{"compound": "Mn3Ni", "space_group": "P63/mmc", "method": "DFT (r2SCAN)", "mean phonon frequency (Mn) [cm-1]": 189, "mean phonon frequency (Ni) [cm-1]": 176}
{"compound": "PdSe6Cl2", "space_group": "P21/c", "method": "r²SCAN+rVV10", "gap slope with pressure [meV/GPa]": -93.5, "calculated gap slope with log volume [eV]": 1.73, "calculated least direct gap slope with log volume [eV]": 1.59, "hydrostatic bulk modulus [GPa]": 18.5}
{"compound": "MnPd4Au7", "space_group": "P-1", "method": "DFT (r2SCAN)", "remark": "metallic, and in good metals electrons carry most of the heat", "bulk over shear modulus": 4.21, "longitudinal sound speed [km/s]": 3.66, "transverse sound speed [km/s]": 1.55, "mean sound speed [km/s]": 1.76, "Debye temperature [K]": 206, "minimum lattice thermal conductivity [W/(m K)]": 0.58}
{"compound": "Gd(OH)S", "space_group": "P21/m", "method": "DFT (r2SCAN)", "mean electron mass [m_e]": 2.30}
{"compound": "SrPtO3", "space_group": "P63mc", "system": "on the lattice of SrNiO3", "method": "DFT (PBEsol)", "lowest optical phonon at the zone centre (negative if imaginary) [cm⁻¹]": -44.13}
{"compound": "In2O3", "space_group": "Pbcn", "method": "HSE06, with a core hole and no reference", "mean O 1s binding energy with a core hole in HSE06 [eV]": 526.31}
{"compound": "Cs2TcO3F3", "space_group": "Cmc21", "method": "hybrid DFT (HSE06)", "calculated least direct gap [eV]": 4.54}
{"compound": "KEu2Cl6", "space_group": "P-31m", "method": "r²SCAN+rVV10", "states at the Fermi level [per eV per atom]": 1.04}